Hᵢ in K₂HfH₆ (P-62m) (μi fixed by the host's decomposition phases) was studied in r2SCAN with HSE06 band edges, where its defect formation energy at mid-gap equals 1.46 eV.

Liᵢ in alpha-SrCN₂ (Pnma) (under the most favorable growth conditions for the defect) was studied in r2SCAN with HSE06 band edges, where its energy of formation for net charge +1 with the electron chemical potential at the VBM equals -2.79 eV.

C₁₃H₁₂N₄O₂ (P-1) was studied in r2SCAN+rVV10, where its average C Bader charge equals 0.42 e, its average H Bader charge equals 0.18 e, its average O Bader charge equals -1.23 e and its average N Bader charge equals -1.31 e.

Ti₂NbRhAl₄ (Pmmm) was studied in SevenNet-0 (machine-learned potential), where its B0 equals 151 GPa.

Ta₂Fe₃Si (P6₃/mmc) was studied in r2SCAN, where its shortest Fe–Fe distance equals 2.35 Å, its dNN(Fe–Si) equals 2.43 Å and its dNN(Ta–Si) equals 2.82 Å.

Within r2SCAN, Li₂Zr₃N₄ (P3m1) is found to have a shear modulus G of 106 GPa and a modulus of elasticity in tension of 251 GPa.

Within r2SCAN+rVV10 with HSE06 band edges, O_S in orthorhombic PdS₂ (under the most favorable growth conditions for the defect) is found to have a defect formation energy at mid-gap of 1.24 eV.

Within r2SCAN, the RbSm₃F₁₀ (110) surface (Fm-3m) (top layer F (out of 5 F), then 2 F, 2 Sm, 4 F (out of 5 F) and Rb₂Sm₂F₆) is found to have a displacement of surface fluorine atoms away from the middle of the slab of 0.03 Å.

Within r2SCAN, LiScZrS₄ (Imma) is found to have a lithium electric field gradient (Vzz) of -0.023 ×10²¹ V/m², a quadrupole asymmetry parameter for lithium of 0.82, a magnitude of CQ(Li) of 0.022 MHz, a highest pure quadrupole resonance frequency of lithium of 0.012 MHz, a scandium electric field gradient (Vzz) of 0.82 ×10²¹ V/m² and a quadrupole asymmetry parameter for scandium of 0.49.

SrLa₃Au₄ (P4/mmm) was studied in r2SCAN, where its volume per atom equals 27.0 A^3/atom.

RbAgZrTe2S (P21/m) was studied in r2SCAN+rVV10, where its zirconium electric field gradient (Vzz) equals -3.80 ×10²¹ V/m², its quadrupole asymmetry parameter for zirconium equals 0.93, its magnitude of CQ(Zr) equals 16.2 MHz, its highest pure quadrupole resonance frequency of zirconium equals 4.32 MHz, its sulfur electric field gradient (Vzz) equals -1.96 ×10²¹ V/m² and its quadrupole asymmetry parameter for sulfur equals 0.10.

Within r2SCAN, ThRu3B2 (P6/mmm) is found to have a reflectance at 450 nm of 45 %, a reflectance at 550 nm of 50 %, a reflectance at 633 nm of 47 % and a reflectance at 650 nm of 46 %.

Within PBEsol + spin-orbit coupling, TaRh₃Al₂ (P4/mmm) is found to have a phonon energy ħω below which 50% of the resistivity ρ(77 K) arises of 12 meV.

Within r2SCAN, tetragonal GdC₂ is found to have a C11 of 176 GPa, a C12 of 88.8 GPa, a C13 of 18.5 GPa, a C33 of 452 GPa, a C44 of 12.3 GPa and a C66 of 80.5 GPa.

Cu₂VO₃(AsO₄) (Cc) was studied in r2SCAN+U+rVV10, where its net magnetic moment μ equals 0.00 μB per atom.

Co₄P₄Se₃S (R3) was studied in PET-OMat-S+D3(BJ) (machine-learned potential), where its ΔHf equals -0.58 eV/atom.

Within r2SCAN, ScPd₉Te₂ (P4/mmm) is found to have a Fermi-level density of states g(EF) in the presence of SOC of 0.71 per eV per atom.

Alᵢ[0] in Al₇P₅As₂ (R3m) (56-atom simulation cell, with respect to the elemental phases) was studied in MS0 (remark: doubtful: it includes the strain energy of another functional's geometry), where its formation energy equals 4.70 eV.

Within r2SCAN+rVV10 with HSE06 band edges, the Nb₃Te(110) (Pm-3n)/Ca₂Ta₂O₇(110) (Fd-3m) contact (remark: this method failed a lab check: a barrier's change between two metals on one substrate) is found to have a barrier height ΦBn of 1.15 eV and a barrier height ΦBp of 2.56 eV.

B_N (site 1 of 2) in CoSb2-type IrN₂ (on 1 of 24 sublattice sites) was studied in r2SCAN, where its substitutional energy equals 0.09 eV.

Within r2SCAN shifted to the HSE06 gap, DyErY2N4 (P2/m) (remark: 4f levels left out) is found to have a theoretical offset of the absorption onset above the band gap of 0.36 eV, an absorption threshold for vertical transitions at α = 10 μm⁻¹ of 1.52 eV, a direct absorption coefficient at 589 nm of 20 per μm and a maximum theoretical PV efficiency for a 0.5-micrometer-thick absorber (direct absorption only) of 22.4 %.

Within vdW-DF-cx, the HfTaSi (001) surface (I4/mmm) (14.5 Å thick film) is found to have a density of states within about 0.2 eV of the Fermi energy of 0.560 states/eV per atom.

Sc₂MnGeSi (C2/m) was studied in r2SCAN, where its dNN(Mn–Si) equals 2.38 Å, its shortest Ge–Ge distance equals 2.54 Å, its dNN(Sc–Si) equals 2.77 Å and its dNN(Sc–Ge) equals 2.78 Å.

Within r2SCAN, CaAg (Pnma) is found to have an imaginary part of the interband dielectric function at 0.5 eV of 66, an imaginary part of the interband dielectric function at 0.75 eV of 48, an imaginary part of the interband dielectric function at 1 eV of 31, an imaginary part of the interband dielectric function at 1.25 eV of 20, an imaginary part of the interband dielectric function at 1.5 eV of 13 and an imaginary part of the interband dielectric function at 2 eV of 9.8.